First-principles data

Formula	Symmetry	Functional	Remark	Result
monoclinic NiCs₃Cl₅	P2₁/m	r2SCAN+U	-	unit cell volume 573.8 Å³; number of formula units Z 2
tetragonal MnMgRb₂F₆	P4/mmm	HSE06	not the ground state	unit cell volume (Z = 1) 145.2 Å³
tetragonal ordered Rb₀.₅K₀.₅Br₀.₅I₀.₅	P4/mmm	GGA-PBE	-	unit cell volume (4 atoms) 181.1 Å³
CdZrF6	Fm-3m	PBE0	-	unit cell volume (Z = 4) 609.6 Å³